Simulation summary

| Compound | Space group | System | Functional | Remark | Result |
|---|---|---|---|---|---|
| ordered Sn0.25Si0.75 | No. 63 | cell parameters taken from GeSi3 | DFT-PBEsol | - | theoretical band gap 0.00 eV |
| Sr2YScNi4Zn2 | C222 | - | DFT-r2SCAN | - | lowest optical phonon at the zone centre (negative if imaginary) 57.96 cm⁻¹ |
| K4UPu3O12 | No. 71 | - | DFT-r2SCAN | - | nearest neighbours (Pu–O) 1.97 Å; nearest neighbours (U–O) 2.03 Å; nearest neighbours (K–O) 3.04 Å |
| Cd2ZnS3 | No. 44 | V_{Zn}, Δμ at the growth limit of lowest defect ΔHf | r2SCAN with HSE06 band edges | further charges may be stable | formation energy with Fermi level at valence band top (charge -2) 4.40 eV |